First-principles data

- CO₂ (P4₂/mnm): r²SCAN+D4 volume of the conventional unit cell 84.26 Å³, number of formula units Z 2
- ullmannite-type PdSbSe: r²SCAN volume of the conventional unit cell 260.8 Å³, number of formula units Z 4, volume per atom 21.73 Å³
- Ca2CoFeO6 (P21/c): r²SCAN+U volume of the conventional unit cell 212.2 Å³, number of formula units Z 2, volume per atom 10.61 Å³
- Cs₂SrYbSb₂ (P4̄m2): r²SCAN+rVV10 volume of the conventional unit cell 266.6 Å³, number of atoms in the cell 6
- MnAl2O4 spinel (Fd-3m): optB88-vdW volume of the conventional unit cell (56 atoms) 559.4 Å³
- AgIn2SbTe2 (I-4m2): r²SCAN+rVV10 volume of the conventional unit cell 406.6 Å³, number of formula units Z 2
- BaAu₅In (R3̄m): r²SCAN volume of the conventional unit cell (hexagonal axes) 923.6 Å³, number of formula units Z 6, volume per atom 21.99 Å³
- PdAl2S4 (I4/m): r²SCAN+rVV10 volume of the conventional unit cell (14 atoms) 283.1 Å³
- CaNiAgSi₂ (I4̄m2): GGA-PBEsol volume of the conventional unit cell (Z = 2) 166.9 Å³
- Mg14ZnAl (P-6m2): r²SCAN volume of the conventional unit cell 342.2 Å³, number of formula units Z 1
- 4H-SiC: PET-OMat-S (machine-learned potential) volume of the conventional unit cell 83.94 Å³, number of atoms in the cell 8
- Sn4SSeTe2 (R-3m): PET-OMat-S (machine-learned potential) volume of the conventional unit cell (hexagonal axes) 706.3 Å³, number of formula units Z 3